GaZnCuMn in F-43m; r²SCAN; imaginary part of the dielectric constant due to interband transitions at 3 eV 11; imaginary part of the dielectric constant due to interband transitions at 5 eV 9.5
NpGdCl6 in C2; r²SCAN+rVV10; zz component of the Gd electric-field-gradient tensor in its principal axis system 4.44 ×10²¹ V/m²; Gd quadrupolar asymmetry parameter η_Q 0.42; Gd quadrupolar coupling magnitude 136 MHz; highest zero-field quadrupole resonance frequency of the Gd nuclei 70.2 MHz
TiPoO4 in Pnna; r²SCANh; enthalpy of formation -2.18 eV/atom
CdSn0.75Si0.25As2 in I-42d, random solid solution; r²SCAN+rVV10; enthalpy of mixing 7.5 meV/atom; regular-solution coefficient of the mixing energy 0.161 eV per shared site; ρ_calc 5.54 g/cm³; relative volume deviation from Vegard's law -0.1 %
(11-20)-oriented HgK6Se4 surface in P63mc, K termination above KSe; r²SCAN+rVV10; displacement of surface potassium atoms away from the middle of the slab -0.07 Å
L10 PtV; PBEsol+DMFT; maximum dynamically screened moment of a d shell in the paramagnetic state 0.362 μ_B; largest instantaneous d-shell magnetic moment 1.940 μ_B; mass enhancement m*/m 1.398
Cd3CaO4 in Cmmm; HSE06; computed minimum direct band gap 1.59 eV; computed band gap with SOC 1.59 eV
tetragonal IrV, Pt-on-vanadium substitution, 1-in-16 replacement; r²SCAN; substitution energy 0.25 eV
tetragonal ZrO2, Tb-on-Zr substitution, under the most favorable growth conditions for the defect; r²SCAN with HSE06 band edges; formation energy at the VBM for charge state +1 0.56 eV; formation energy at the VBM for charge state -1 2.78 eV
AlKSeTe in P21; LDA; electron effective mass m* 0.24 m₀
GaHI4 in P-1; r²SCAN+rVV10; occupied I 5p band center relative to the valence band maximum -1.57 eV
ZrPbSi2Se6 in P312; HSE06; computed minimum direct band gap 2.00 eV